Simulation summary

DFT-r2SCAN gives V₂Pd₈Cu (Immm) a mean Bader charge (V) of 1.30 e, a mean Bader charge (Pd) of -0.35 e and a mean Bader charge (Cu) of 0.23 e.

DFT-r2SCAN predicts that ScZr₅Ir₆ (C2/m) has an energy of formation of -0.92 eV per atom.

r2SCAN with HSE06 band edges predicts that a Si_B center in Ba₂(BO₃)Br (P3̄m1) (optimal growth conditions for forming the defect) has a formation energy with Fermi level at valence band top (charge +1) of -1.23 eV, a formation energy with Fermi level at valence band top (charge 0) of 1.71 eV and a formation energy with Fermi level at valence band top (charge -1) of 5.39 eV.

DFT-r2SCAN predicts that AgCuCdSiSe₄ (I4̄) has a band gap's slope at 300 K (by thermal expansion) of -0.07 meV/K, a band gap's zero point shift (by thermal expansion) of -15 meV and a band gap's shift at 300 K (by thermal expansion) of -25 meV.

r2SCAN + SOC predicts that Cu₂ZnIn₂S₅ (Cm) (remark: The undoped crystal's own electrons and holes change the coefficient by 10 μV/K or more up to 10¹⁹ per cm³ at 600 K and up to 10²⁰ at 900 K, and the second set's often at heavier doping and lower temperature too. Those values, of which some even have their sign reversed, hang on the gap, and on giving electrons and holes the same relaxation time. r2SCAN usually makes a gap too narrow. HSE06 gives these bands a gap of 1.17 eV) has a undoped Seebeck coefficient (300 K) of -342 μV/K, a undoped Seebeck coefficient (600 K) of -184 μV/K and a undoped Seebeck coefficient (900 K) of -141 μV/K.

DFT-r2SCAN gives Ta₃Nb₃Au (P1̄) a resistivity times mean free path along worst axis of 20.3 ×10⁻¹⁶ Ω m².

r2SCAN with HSE06 band edges predicts that a Nb_Ti center in Sr₂TiO(PO₄)₂ (Cc) (remark: further charges may be stable) has a zero phonon line (hole capture at charge 0) of 3.63 eV, a relaxation energy (hole capture at charge 0) of 0.85 eV, a mean phonon energy (hole capture at charge 0) of 96 meV, a lower bound on the Huang Rhys factor (hole capture at charge 0) of 8.8 and an emission peak if radiative (hole capture at charge 0) of 2.78 eV.

r2SCAN with HSE06 band edges predicts that B vacancy in CuHg2BS4 (I-4) has a unpaired electrons (charge +3) of 0.00, a unpaired electrons (charge +1) of 0.00, a unpaired electrons (charge 0) of 1, a unpaired electrons (charge -1) of 0.00 and a unpaired electrons (charge -3) of 0.00.

DFT-r2SCAN predicts that La₂MoMnSi₂C (Cm) has an elastic constant (C46) of 4.5 GPa.

r2SCAN+rVV10 with HSE06 band edges gives P63/mmc Cr2AlC(0001) on Fd-3m MgAl2O4(111) (remark: this method failed a lab check: a barrier's change between two metals on one substrate) an electron barrier of 2.18 eV and a hole barrier of 5.09 eV.

DFT-r2SCAN predicts that HoCr₄Al₈ (I4/mmm) has a resistivity times mean free path along worst axis of 62.2 ×10⁻¹⁶ Ω m².

r2SCAN+U gives ZnFe(PO₄)₂ (P2₁/m) (temp. 600 K) a median free path (heat carriers) of 11 nm, a median speed (heat carriers) of 3.1 km/s and a median lifetime (heat carriers) of 3.1 ps.